Calculated properties

Formula & Space group & Functional & Result \\
\hline
Nb3TaMg8O18 & P3, trigonal & MACE-MPA-0 (machine-learned potential) & cell volume (30 atoms) 337.7 Å³ \\
Ti3Cu2O8 & C2/m, monoclinic & r2SCAN+U & cell volume 284.7 Å³; number of atoms in the cell 26 \\
Al2PN & P-4m2, tetragonal & r2SCAN & cell volume (4 atoms) 59.20 Å³; volume per atom 14.80 Å³ \\
Cu2BeSnTe4 & I-42m & r2SCAN & cell volume (Z = 2) 432.5 Å³ \\
SnGeO2 & P4mm, tetragonal & r2SCAN+rVV10 & cell volume 61.29 Å³; number of atoms in the cell 4 \\
BeB2C4 & Cm & r2SCAN & cell volume 113.7 Å³; number of atoms in the cell 14; volume per atom 8.120 Å³ \\
CsNa2CeBr8 & P2/m & r2SCAN+rVV10 & cell volume 426.2 Å³; number of formula units Z 1 \\
Be8CoTi3 & R3m, rhombohedral & r2SCAN & cell volume (hexagonal axes) 367.9 Å³; number of atoms in the cell 36 \\
Ru2La2Si2C & C2/m, monoclinic & PBEsol & cell volume (Z = 2) 258.3 Å³ \\
ZnCu2I4 & P-42m, tetragonal & r2SCAN & cell volume (Z = 1) 218.1 Å³ \\
GaAl5N6 & P3m1, trigonal & LDA & cell volume (12 atoms) 125.8 Å³ \\
Ga2CdAsPO7 & R3, rhombohedral & PBEsol & cell volume (hexagonal axes, Z = 3) 524.5 Å³ \\
Co9MoTa2 & R-3m, rhombohedral & PBEsol & cell volume (hexagonal axes) 409.0 Å³; number of formula units Z 3 \\
Ag2CuSc8 & C2/m, monoclinic & r2SCAN & cell volume (Z = 2) 477.0 Å³ \\
Sn2Pb2SeTe3 & Cmmm, orthorhombic & PBEsol & cell volume 497.2 Å³; number of atoms in the cell 16 \\
Al3In4AgBa2 & P-4m2, tetragonal & HSEsol & cell volume (Z = 1) 257.3 Å³ \\
PbTl3PtRb & Pmm2, orthorhombic & HSE06 & cell volume 214.9 Å³; number of atoms in the cell 6; volume per atom 35.81 Å³ \\
CuRh2Mg3Y3 & P-62m, hexagonal & r2SCAN & cell volume 186.5 Å³; number of atoms in the cell 9 \\
Cd3SSe2 & I-4m2, tetragonal & revPBE+D3(BJ) & cell volume (12 atoms) 331.0 Å³ \\
NbYGe & P4/nmm, tetragonal & PBEsol & cell volume 123.4 Å³; number of atoms in the cell 6 \\
lead metagermanate & R-3, rhombohedral & r2SCAN & cell volume (hexagonal axes, 30 atoms) 483.0 Å³ \\
brownmillerite barium indium oxide & - & r2SCAN & cell volume 614.9 Å³; number of formula units Z 4; volume per atom 17.08 Å³ \\
WNb6Ti30N39 & P-31m, trigonal & r2SCAN & cell volume 748.6 Å³; number of formula units Z 1; volume per atom 9.850 Å³ \\
CdPbSe2 & P3m1, trigonal & SevenNet-l3i5 (machine-learned potential) & cell volume 417.4 Å³; number of atoms in the cell 12 \\
Mn4LaSr3O12 & Im-3m, cubic & r2SCAN+U & cell volume 450.4 Å³; number of atoms in the cell 40; volume per atom 11.26 Å³ \\
Hg5SeS4 & P3m1, trigonal & r2SCAN+rVV10 & cell volume 525.4 Å³; number of atoms in the cell 20 \\
AlGaN2 & Cm, monoclinic & r2SCAN+D3(BJ) & cell volume 259.5 Å³; number of atoms in the cell 24 \\
Bi4HgZnRb4Cs4 & C2/m, monoclinic & r2SCAN & cell volume (28 atoms) 1520 Å³ \\
Hf5Si3 & P6_3/mcm, hexagonal & r2SCAN & cell volume (Z = 2) 293.4 Å³ \\
CuNiWTa & Pmmm, orthorhombic & r2SCAN+rVV10 & cell volume 54.91 Å³; number of formula units Z 1; volume per atom 13.73 Å³ \\
Ag3CuTi2 & P-6m2, hexagonal & r2SCAN & cell volume (Z = 1) 95.82 Å³; volume per atom 15.97 Å³ \\
Ta3Nb2W & Cmmm & PBEsol & cell volume (12 atoms) 206.6 Å³; volume per atom 17.21 Å³ \\